Simulation summary

Formula; Space group; System; Functional; Remark; Result
Mo3Pd; Pm-3n; on the lattice of Nb3Pd; HISS; -; calculated band gap Eg 0.00 eV
C6H6N2OSe2; P2_1; -; revTPSS; doubtful; electron effective mass 5.30 m_e